Computed values

tetragonal Mn2C (manganese carbide) (I4/mcm)
functional: rSCAN
remark: another spin order may be lower
magnetic moment: 5.06 μB per formula unit